DFT results

Crystal & Case & Theory & Remark & Result \\
\hline
a-Si$_{40}$N$_{40}$O$_{20}$ & bismuth substituting for silicon (Bi$_{Si}$) & DFT-HSE06 & this method failed its lab check in oxides; a learned potential made the glass & standard deviation over sites of the transition level above valence band (+1/0) 0.79 eV; standard deviation over sites of the transition level above valence band (0/-1) 0.65 eV; standard deviation over sites of the transition level above valence band (-1/-2) 0.65 eV; standard deviation over sites of the transition level above valence band (+1/-1) 0.55 eV \\
a-Y$_{40}$O$_{60}$ & sulfur substituting for oxygen (S$_{O}$) & DFT-HSE06 & this method failed its lab check; a learned potential made the glass; the carrier often lies away from the defect & standard deviation over sites of the transition level above valence band (0/-1) 0.14 eV \\
non-crystalline germanium-oxygen (33.3 at.% Ge and 66.7 at.% O) & Gd atom occupying a Ge site & DFT-HSE06 & this method failed its lab check; a learned potential made the glass & standard deviation over sites of the transition level above valence band (0/-1) 0.20 eV \\
a-Sr$_{20}$Ti$_{20}$O$_{60}$ & tantalum substituting for titanium (Ta$_{Ti}$) & DFT-HSE06 & this method failed its lab check; a learned potential made the glass; the carrier often lies away from the defect & standard deviation over sites of the transition level above valence band (+1/0) 0.16 eV; standard deviation over sites of the transition level above valence band (0/-1) 0.17 eV; standard deviation over sites of the transition level above valence band (+1/-1) 0.13 eV \\
a-Zr$_{16.67}$Si$_{16.67}$O$_{66.67}$ & hydrogen substituting for oxygen (H$_{O}$) & DFT-HSE06 & this method failed its lab check; a learned potential made the glass; the carrier often lies away from the defect & standard deviation over sites of the transition level above valence band (+1/0) 0.16 eV; standard deviation over sites of the transition level above valence band (+1/-1) 0.18 eV \\
amorphous Nb2O5 & Ru on Nb's site & DFT-HSE06 & this method failed its lab check; a learned potential made the glass & standard deviation over sites of the transition level above valence band (+1/0) 0.33 eV; standard deviation over sites of the transition level above valence band (0/-1) 0.28 eV; standard deviation over sites of the transition level above valence band (-1/-2) 0.22 eV; standard deviation over sites of the transition level above valence band (-2/-3) 0.31 eV; standard deviation over sites of the transition level above valence band (0/-2) 0.20 eV \\
a-Zr$_{18.18}$Al$_{18.18}$O$_{63.64}$ & hydrogen at an interstitial site (H$_{i}$) & DFT-HSE06 & this method failed its lab check; a learned potential made the glass & standard deviation over sites of the transition level above valence band (+1/-1) 0.14 eV \\
a-Mg$_{14.29}$Al$_{28.57}$O$_{57.14}$ & tungsten substituting for aluminum (W$_{Al}$) & DFT-HSE06 & this method failed its lab check; a learned potential made the glass & standard deviation over sites of the transition level above valence band (+3/+2) 0.33 eV; standard deviation over sites of the transition level above valence band (+2/+1) 0.21 eV; standard deviation over sites of the transition level above valence band (+1/0) 0.31 eV; standard deviation over sites of the transition level above valence band (0/-1) 0.71 eV \\
amorphous La2Hf2O7 & Ta on Hf's site & DFT-HSE06 & this method failed its lab check; a learned potential made the glass & standard deviation over sites of the transition level above valence band (+1/0) 0.23 eV; standard deviation over sites of the transition level above valence band (0/-1) 0.26 eV; standard deviation over sites of the transition level above valence band (+1/-1) 0.15 eV \\